According to r²SCAN, Hf1 Mg1 Pt1 Zn1 in F-43m has a calculated band gap with spin-orbit coupling of 0.00 eV.